GeTe2 in I-42d by phonons at Γ and the response to a field (r2SCAN+rVV10) -> static dielectric constant used in AMSET 14.9, effective polar-optical-phonon (POP) energy 9 meV
AlAuSi2As4 in I-4, temperature: 600, bands: hse06, carriers: electrons, doping: 19 by phonons at Γ and the response to a field (r2SCAN) -> static dielectric constant used in AMSET 15.7, effective polar-optical-phonon (POP) energy 41 meV
Cd3MgSb8 in C222, temperature: 300, bands: hse06, carriers: holes, doping: 19 by phonons at Γ and the response to a field (r2SCAN+rVV10) -> static dielectric constant used in AMSET 22.7, effective polar-optical-phonon (POP) energy 11 meV
Zr3N4 in Pnma by phonons at Γ and the response to a field (r2SCAN) -> static dielectric constant used in AMSET 57.0, effective polar-optical-phonon (POP) energy 70 meV